Calculated properties

HSE06 gives O12 Tl2 W3 Zr1 (space group R3̄m, no. 166) a theoretical band gap of 4.00 eV.
PBEsol predicts that Pb1 Th1 (space group P4/mmm, no. 123) has a theoretical band gap of 0.00 eV.
r2SCAN predicts that Zr2Ni3AgAl2 (space group P3m1) has a theoretical band gap of 0.00 eV.
HSE06 predicts that As4 Be1 Ge2 Zn1 (space group I4̄2m, no. 121) has a theoretical band gap of 0.46 eV.
HSE06 predicts that Ba2 O12 Pt3 Ru1 (space group R3̄m, no. 166) has a theoretical band gap of 0.00 eV.
HSE06 predicts that Bi4 Rh4 S1 Se3 (space group R3, no. 146) has a theoretical band gap of 0.84 eV.
HSE06 predicts that Mg1 O4 Y2 (space group Fd3̄m, no. 227) has a theoretical band gap of 5.43 eV.
HSE06 gives Ca1 Hf1 O7 Si2 (space group C2, no. 5) a theoretical band gap of 6.95 eV.
HSE06 predicts that B1 Ga2 N2 Sb1 (space group P3m1, no. 156) (cell parameters taken from Al₂BN₂Sb) has a theoretical band gap of 0.00 eV.
PBEsol predicts that Ca2Si3 (space group Immm) has a theoretical band gap of 0.00 eV.
r2SCAN gives Au2 Sc1 Zr1 (space group Pm, no. 6) a theoretical band gap of 0.00 eV.
evGW0@r²SCAN gives As4 Ga2 Mg1 Si1 (space group Fmm2, no. 42) a theoretical band gap of 1.73 eV.
HSEsol predicts that Ag1 Cl3 Ga1 Hg2 S1 (space group P1̄, no. 2) has a theoretical band gap of 1.92 eV.
LDA gives the (110) Ga2 Mg4 N1 surface (space group I4₁/amd, no. 141) (4.5 Å slab) a theoretical band gap of 0.00 eV.
HSE06 predicts that Cs1 I11 Nb6 (space group P6₃22, no. 182) has a theoretical band gap of 1.24 eV.
r²SCAN+rVV10 gives O1 Sc1 Zr3 (space group Pm3̄m, no. 221) a theoretical band gap of 0.00 eV.
PBEsol gives LaIr2GaSi (space group I4mm) a theoretical band gap of 0.00 eV.
HSE06 gives K6W2O9 (space group Fm-3m) a theoretical band gap of 1.87 eV.
r²SCAN0 predicts that Al3 As2 Sb1 (space group P31m, no. 157) (cell parameters taken from Ga₃As₂Sb) has a theoretical band gap of 2.57 eV.
HSE06+D3 predicts that Ag1 Cl31 Re8 Se8 Te8 (space group P1, no. 1) has a theoretical band gap of 2.19 eV.
HSE06 predicts that Al2 As1 In1 P1 Sb1 (space group C2, no. 5) has a theoretical band gap of 1.25 eV.
HSE06 gives P6 Pr1 Si2 (space group Cmc2₁, no. 36) (remark: 4f levels left out) a theoretical band gap of 1.42 eV.
HSE06 gives Sn2HfGeN4 (space group Cm) a theoretical band gap of 1.85 eV.
HSEsol predicts that Al1 Ga2 Pt2 Sc1 (space group P3̄m1, no. 164) (cell parameters taken from MgScPt₂Ga₂) has a theoretical band gap of 0.00 eV.
WC predicts that Mg1 Sn1 (space group Pm3̄m, no. 221) has a theoretical band gap of 0.00 eV.
PBEsol predicts that ordered HgSe₀.₂₅S₀.₇₅ (space group Cm, no. 8) has a theoretical band gap of 0.00 eV.
r²SCAN+SOC predicts that Ge1 Sr4 Te5 (space group I4/mmm, no. 139) has a theoretical band gap of 1.05 eV.
HSE06 gives Co2NbGe2 (space group I4/mmm) a theoretical band gap of 0.00 eV.
EV93 gives Ga1 In3 S3 Te1 (space group Pm, no. 6) a theoretical band gap of 1.43 eV.
DD-RSH-CAM predicts that Al1 Cd1 Sb1 Te1 (space group R3m, no. 160) has a theoretical band gap of 1.73 eV.
HSE06 predicts that Co1 K3 O2 (space group Pnma, no. 62) has a theoretical band gap of 2.92 eV.
HSE06 gives Ag2 Ge1 Hg1 Se4 (space group Pmn2₁, no. 31) a theoretical band gap of 0.59 eV.